{"formula": "O1 P1 Y1 Zn1", "sg": "#166", "xc": "r2SCAN", "unit cell volume (hexagonal axes) [Å³]": 393.8, "number of formula units Z": 6}